- RbBaScSi3O9 [P21/c], P on Si's site, site 4e at 0.37 0.74 0.06: r2SCAN with HSE06 band edges (+1/-1) transition level above the valence band 5.22 eV, (+1/-1) transition level below the conduction band 1.28 eV
- chalcopyrite CuAlSe2, Mg(Al) defect: r2SCAN with HSE06 band edges (0/-1) acceptor level above the valence band 0.11 eV, (0/-1) acceptor level below the conduction band 2.17 eV
- m-HfO2, S(O)–Cu(i): HSE06 hybrid DFT (remark: S_O–Cu_i(+7) may not be converged; S_O–Cu_i(+6) may not be converged; the host may rearrange around S_O–Cu_i(+7); a level of S_O–Cu_i may be missing) (+7/+6) transition level above the valence band 0.64 eV, (+7/+6) transition level below the conduction band 5.04 eV
- Ca2Ge [Fm-3m, #225], N(Ge) defect: DD-RSH-CAM (+1/0) donor level above the valence band 1.08 eV, (+1/0) donor level below the conduction band 0.02 eV
- SrSc2S4 [Pnma, #62], Sc(i) defect: r2SCAN with HSE06 band edges (remark: further charges may be stable) (+3/+2) triple donor level above the valence band 1.45 eV, (+3/+2) triple donor level below the conduction band 0.88 eV, (+2/+1) double donor level above the valence band 2.07 eV, (+2/+1) double donor level below the conduction band 0.26 eV
- wurtz-kesterite Li2ZnSnSe4, Li(Zn) defect: HSE06 hybrid DFT (+1/-1) transition level above the valence band 0.56 eV, (+1/-1) transition level below the conduction band 2.02 eV
- BeCdSi2P4 [I-4, #82], V(P) defect: r2SCAN with HSE06 band edges (+1/0) donor level above the valence band 0.72 eV, (+1/0) donor level below the conduction band 1.33 eV, (0/-1) acceptor level above the valence band 1.27 eV, (0/-1) acceptor level below the conduction band 0.78 eV
- Rb2S2 [P-62m], Rb vacancy, site 3g at 0.64 0 0.5: r2SCAN+rVV10 with HSE06 band edges (remark: further charges may be stable) (0/-1) acceptor level above the valence band 1.42 eV, (0/-1) acceptor level below the conduction band 1.26 eV
- ordered Hg0.5Zn0.5S [P-4m2, #115], S(Zn) defect: r2SCAN with HSE06 band edges (-1/-2) double acceptor level above the valence band 1.45 eV, (-1/-2) double acceptor level below the conduction band 0.09 eV
- Mg2HgS3 [Fdd2, #43], Al(Mg) defect, crystallographic site 8a located at 0, 0, 0: HSE06 hybrid DFT (remark: further charges may be stable) (+1/0) donor level above the valence band 2.70 eV, (+1/0) donor level below the conduction band 0.04 eV
- Cd3BeTe4 [P-43m, #215], Te(i) defect: HSE06 hybrid DFT (+2/+1) double donor level above the valence band 0.07 eV, (+2/+1) double donor level below the conduction band 2.02 eV, (+1/0) donor level above the valence band 0.34 eV, (+1/0) donor level below the conduction band 1.76 eV, (0/-2) transition level above the valence band 1.70 eV, (0/-2) transition level below the conduction band 0.39 eV
- corundum (Al2O3), Cr(Al) defect: HSE06 hybrid DFT (remark: further charges may be stable) (-1/-2) double acceptor level above the valence band 7.81 eV, (-1/-2) double acceptor level below the conduction band 0.28 eV